Simulation summary

HfThBr8 [#119] by CAM-B3LYP+SOC -> unit cell volume 623.1 Å³, number of formula units Z 2
W10GeSi5 [Fmm2] by DFT (PBEsol) -> unit cell volume 917.0 Å³, number of formula units Z 4
InPbSi [#194] by DFT (LDA) -> unit cell volume 138.3 Å³, number of atoms in the cell 6
TiTaZrAl5 [#123] by DFT (r2SCAN) -> unit cell volume (8 atoms) 133.8 Å³, volume per atom 16.73 Å³